Task: estimate the MACE-MPA-0 (machine-learned potential) result for GaBa5 (P4/mmm).
Answer: cell volume 317.3 Å³ and number of atoms in the cell 6

Task: estimate the rVV10 result for Zn3NCl2I (Pm).
Answer: cell volume (7 atoms) 155.0 Å³

Task: estimate the MACE-MPA-0 (machine-learned potential) result for Al3NiPtCoZr3 (P-6).
Answer: cell volume (9 atoms) 149.3 Å³

Task: estimate the r²SCAN result for Sm3IrIn5 (P-62m).
Answer: cell volume 223.6 Å³ and number of formula units Z 1